With r2SCAN meta-GGA, we obtain for Fe3Ni in #123 a magnetic moment of 9.03 μB/formula unit.